Computed values

Calculations on P21/c La2Si2O7(001) on P63/mmc Ru(10-10) with r2SCAN+rVV10 (remark: this method missed its lab check) yield a static dielectric constant κ of the film's parent bulk crystal perpendicular to the interface of 10.7 and a high-frequency relative permittivity ε_∞ of the film's bulk crystal along the interface normal of 3.27. With r2SCAN+rVV10, we obtain for an I-42m Zr₃GeO₈(001)/Fm-3m Cu(100) junction (remark: this method missed its lab check) a static dielectric constant κ of the film's parent bulk crystal perpendicular to the interface of 15.7 and a high-frequency relative permittivity ε_∞ of the film's bulk crystal along the interface normal of 4.56.